First-principles data

GaThO (Cmcm) by PBEsol => cell volume per atom 18.6 Å3/atom
Au3Cu2 (P-3m1) by r²SCAN => density of states within about 0.2 eV of the Fermi energy 0.308 states/eV per atom
AlP(001)/Bi interface by r2SCAN with HSE06 band edges (remark: this method failed a lab check: a barrier's change between two contacts on one III–V crystal; this method failed a lab check: a barrier's change between two nitrides or other such compounds on Si or Ge) => Schottky barrier height for electrons 0.49 eV, Schottky barrier height for holes 1.76 eV
hexagonal IrNb3S6 (P6_322), Ir-193 Moessbauer spectrometry by r²SCAN => isomer shift (IS) at the Ir site relative to Ir metal -1.49 mm/s